Calculated properties

Calculations on Sc8AsSe7 [Fm-3m] with r2SCAN yield an E$_f$ of -1.8 eV per atom.